Simulation summary

We ran r2SCAN+rVV10 on the (100) facet of downeyite (SeO2) (outermost layer O, subsurface SeO2) and found that its out-of-plane displacement of outer oxygen atoms (positive away from the slab centre) is 0.12 Å. We ran r2SCAN+rVV10 on ordered SnTe0.8Se0.2 (space group I4/mmm) and found that its real part of the dielectric function at 633 nm is -20 and its imaginary part of the dielectric constant at a wavelength of 633 nm is 54. When ordered In0.75Al0.25P0.75As0.25 (space group Cm) (-1.2% biaxial strain in the (010) plane) is calculated with HSE06@PBE, the theoretical Eg is 1.65 eV. We ran DFT (LDA) on a sheet of AlB3N2P2 (space group Cm) (1 layer) (remark: doubtful) and found that its valence band maximum below the vacuum level is 5.56 eV. When the Pd-Cu compound Pd7Cu (space group Fm-3m) is calculated with DFT-r2SCAN, the average phonon frequency of the Pd atoms is 145 cm-1 and the average phonon frequency of the Cu atoms is 138 cm-1. When tantalum rhodium indium antimonide (Ta2Rh2InSb) (space group I-42d) is calculated with HSE06 with spin–orbit coupling, the undoped conductivity σ along lattice vector a divided by scattering time τ at 600 K is 5.3e-05 ×10¹⁸ per Ω m s, the undoped conductivity σ along lattice vector a divided by scattering time τ at 900 K is 0.0054 ×10¹⁸ per Ω m s, the intrinsic c-axis conductivity normalised by the relaxation time τ at 600 K is 2.5e-05 ×10¹⁸ per Ω m s and the intrinsic c-axis conductivity normalised by the relaxation time τ at 900 K is 0.0028 ×10¹⁸ per Ω m s. We ran DFT-r2SCAN on a MgIn contact on SiGe(001) and found that its areal energy density of the interface is 0.60 J m-2. We ran r2SCAN+rVV10 on Ba3InP3 (space group Pnma) and found that its heat of formation is -1.16 eV per atom. When TaMn5Al4 (space group P4/mmm) is calculated with DFT-r2SCAN, the N(EF) is 0.39 per eV per atom. When Ti on the Hf site complexed with Mg on the Hf site in m-HfO2 is calculated with PBE0, the binding energy of the complex (Mg_{Hf}⁰ + Ti_{Hf}⁰ ⇌ (Mg_{Hf}-Ti_{Hf})⁰, energy cost of separating the pair) is 0.38 eV, the binding energy of the complex (Mg_{Hf}²⁻ + Ti_{Hf}⁰ ⇌ (Mg_{Hf}-Ti_{Hf})²⁻, energy cost of separating the pair) is 0.26 eV and the binding energy of the complex (Mg_{Hf}²⁻ + Ti_{Hf}¹⁻ ⇌ (Mg_{Hf}-Ti_{Hf})³⁻, energy cost of separating the pair) is -0.36 eV. When ordered Ga0.625Al0.375P (space group Amm2) (-3% uniaxial strain along [001]) is calculated with DFT-HSE06, the theoretical Eg^dir is 1.983 eV, the E(ε) − E(0) is 5.698 meV atom⁻¹ and the σ_uniaxial (tensile > 0) is -2.877 GPa. We ran PET-OMat-S (machine-learned potential) on ordered HgS0.375Se0.125Te0.5 (space group P3m1) and found that its wavenumber of the lowest-lying optical phonon at the Brillouin zone centre (negative if imaginary) is 10.80 cm-1.